Task: estimate the r2SCAN meta-GGA result for PaMn3Se6 (space group R3).
Answer: cell volume (hexagonal axes, 30 atoms) 719.7 Å³ and volume per atom 23.99 Å³

Task: estimate the r2SCAN meta-GGA result for AuAsTe (space group C2/m).
Answer: volume of the conventional unit cell 307.7 Å³ and number of formula units Z 4

Task: estimate the r²SCAN+rVV10 result for NpBaNaCl6 (space group P-31c).
Answer: unit cell volume (Z = 2) 568.1 Å³

Task: estimate the r²SCAN+rVV10 result for PdCs2P2 (space group Cmcm).
Answer: cell volume V (20 atoms) 622.6 Å³

Q: What does HSE06 hybrid DFT give for Pd3Si (space group C2/m)?
A: The unit cell volume (16 atoms) is 230.3 Å³ and the volume per atom is 14.39 Å³.

Q: What does r²SCAN+D3(BJ) give for Zr2TiHfSe8 (space group C2)?
A: The unit cell volume is 588.8 Å³, the number of formula units Z is 2 and the volume per atom is 24.54 Å³.

Task: estimate the PET-OMat-S (machine-learned potential) result for GaNbTiC (space group P-6m2).
Answer: cell volume (Z = 2) 114.0 Å³

Q: What does r2SCAN meta-GGA give for PtNi5Si6 (space group Pmm2)?
A: The volume of the conventional unit cell (Z = 1) is 143.5 Å³.